First-principles data

Calculations on CsLiSnO3 (space group P21/m) with HSE06 yield a theoretical lowest direct bandgap of 4.27 eV, a theoretical E_gap with SO coupling of 4.10 eV and a theoretical minimum direct band gap with spin-orbit coupling of 4.26 eV. Calculations on Pd3Cs2Te4 (space group Fmmm) with r2SCAN+rVV10 yield a theoretical lowest direct bandgap of 0.89 eV. Calculations on C11H14N4O5 (space group P-1) with r2SCAN+rVV10 yield a theoretical lowest direct bandgap of 3.52 eV. Calculations on Cu2SrO2 (space group I41/amd) with PBE yield a theoretical lowest direct bandgap of 1.81 eV. As measured, it has a band gap of 3.3 eV (tetragonal, direct). With HSE06, we obtain for Ge4Se (space group Immm) a theoretical lowest direct bandgap of 0.37 eV, a crystal density of 4.85 g/cm³ and an E_compound − E_competing phases of 29 meV atom⁻¹. With HSE06, we obtain for PaCuSe3 (space group Cmcm) a theoretical lowest direct bandgap of 0.70 eV, a theoretical E_gap with SO coupling of 0.36 eV and a theoretical minimum direct band gap with spin-orbit coupling of 0.49 eV. With HSE06, we obtain for RuCoF6 (space group P1) a theoretical lowest direct bandgap of 2.49 eV. Calculations on Y2La4O9 (space group C2/m) with r2SCANh yield a theoretical lowest direct bandgap of 4.97 eV, a theoretical E_gap with SO coupling of 4.73 eV, a crystal density of 6.13 g/cm³ and an E_compound − E_competing phases of 20 meV atom⁻¹.